First-principles data

According to rVV10, CH2N4 (P1, No. 1) has a lowest optical phonon at the zone centre (negative if imaginary) of 132.2 cm⁻¹.